formula	space group	theory	onset of direct absorption at 1 per μm [eV]	theoretical onset above band gap [eV]	onset of direct absorption at 10 per μm [eV]	direct absorption at 589 nm [per μm]	efficiency of an ideal solar cell 0.5 μm thick by direct absorption [%]
LiCaWF8	I-4	r2SCAN+U shifted to the HSE06 gap	6.15	2.67	6.91	0.00	0.1